First-principles data

A neutral sulfur vacancy (V_S) in orthorhombic Sc2SbS [No. 62] (S-rich limit) was studied in DFT (r2SCAN), where its formation energy without structural relaxation equals 4.94 eV and its ΔM_tot equals 0.0 μB.

A neutral germanium vacancy (V_Ge) in hexagonal Zr5Ge3 [No. 193] (Ge-rich limit) was studied in DFT (r2SCAN), where its formation energy without structural relaxation equals 4.37 eV.

Within DFT (r2SCAN), a neutral barium vacancy (V_Ba) in orthorhombic BaGeO3 (Ba-rich limit) is found to have a formation energy without structural relaxation of 11.83 eV and a ΔM_tot of 2 μB.

A neutral gadolinium vacancy (V_Gd) in weberite-type Gd3NbO7 [No. 20] (8c site (0.23, 0.27, 0.76), under Gd-rich conditions) was studied in DFT (r2SCAN), where its formation energy without structural relaxation equals 15.26 eV and its ΔM_tot equals 6 μB.

Within DFT (r2SCAN), a neutral oxygen vacancy (V_O) in Y3Al5O12 garnet (O-rich limit) is found to have a formation energy without structural relaxation of 7.13 eV and a ΔM_tot of 0.0 μB.

A neutral magnesium vacancy (V_Mg) in cubic MgNi4Cu [No. 216] (Mg-rich limit) was studied in DFT (r2SCAN), where its formation energy without structural relaxation equals 3.10 eV.

Within DFT (r2SCAN), a neutral Pt vacancy in Pt4B [R-3m] (site 6c at 0 0 0.09, Pt-rich) is found to have a formation energy without structural relaxation of 0.94 eV and a ΔM_tot of 0.0 μB.

A neutral barium vacancy (V_Ba) in orthorhombic Ba2BiFeSe5 [No. 62] (Ba-rich limit) was studied in r2SCAN+rVV10, where its formation energy without structural relaxation equals 7.49 eV and its ΔM_tot equals 0.0 μB.